Calculated properties

r2SCAN run on Ca₂MgNi₂ (#15) finished: conventional cell volume (20 atoms) = 421.6 Å³
r2SCAN run on TiCoGe₂ (#55) finished: unit-cell volume = 665.3 Å³, number of atoms in the cell = 48, volume per atom = 13.86 Å³
r2SCAN run on silver monoiodide (#62) finished: unit-cell volume (8 atoms) = 272.5 Å³
r2SCAN run on Mg₅ZnTe₆ (#162) finished: volume of the unit cell = 311.0 Å³, number of atoms in the cell = 12, volume per atom = 25.91 Å³
r2SCAN run on Cr₃Si₄ (#139) finished: unit cell volume (Z = 2) = 162.3 Å³, volume per atom = 11.59 Å³
r2SCAN+rVV10 run on La₄Sb₃S (#13) finished: cell volume V (Z = 2) = 518.9 Å³
PBE+D3(BJ) run on Sn2SSe3 (P3m1) finished: unit cell volume = 148.1 Å³, number of formula units Z = 1
r2SCAN run on Ba2Zn3GaSn4 (P-4m2) finished: unit cell volume = 260.0 Å³, number of atoms in the cell = 10
PBEsol run on Rh₅NiAl₆ (#71) finished: conventional cell volume = 310.7 Å³, number of atoms in the cell = 24, volume per atom = 12.95 Å³
PBE run on Sc5AlN6 (C2/m) finished: volume of the unit cell = 265.8 Å³, number of formula units Z = 2
PBEsol run on Co2PtNiSi4 (Pm) finished: cell volume = 99.16 Å³, number of formula units Z = 1, volume per atom = 12.39 Å³
SevenNet-l3i5 (machine-learned potential) run on Sn₂Ge₄Te₃Se₃ (#8) finished: conventional cell volume (24 atoms) = 671.8 Å³, volume per atom = 27.99 Å³